First-principles data

Dy2(SO3)2(SO4)·2H2O (C2/c)
functional: r²SCAN
bulk elastic modulus: 64 GPa

Ni2O(SO4) (I41/amd)
functional: r2SCAN+U shifted to the HSE06 gap
direct absorption edge (α = 1 μm⁻¹): 4.41 eV
calculated optical absorption onset relative to Eg: 0.27 eV
direct absorption edge (α = 10 μm⁻¹): 5.13 eV
direct contribution to the absorption coefficient at 589 nm: 0.00 per μm
ideal solar conversion efficiency of a 0.5 micron thick PV cell without phonon-assisted absorption: 0.0 %

Ca3Co2Ga7 (Cmmm)
functional: r²SCAN
D(EF): 0.35 per eV per atom

MgHfZn2 (Fm-3m)
functional: r2SCAN+SOC
electronic density of states near the Fermi level (within about 0.2 eV): 0.268 states/eV per atom
avg. Fermi velocity vF: 6.110 10⁵ m/s

Zr6Pd5Zn (P-1)
functional: r²SCAN
NN Zr–Pd separation: 2.72 Å
NN Zr–Zn separation: 2.85 Å

TlSrInTe3 (Cmcm)
functional: r2SCAN+rVV10
NN In–Te separation: 2.76 Å
NN Sr–Te separation: 3.32 Å
NN Tl–Te separation: 3.52 Å

Mg2La3Ga (Cmmm)
functional: GGA-PBEsol
remark: without LO-TO splitting
highest optical phonon frequency at Γ: 213 cm^-1

3R-LaCuO2
functional: r²SCAN
maximum phonon frequency at Γ with the non-analytical term correction: 700 cm^-1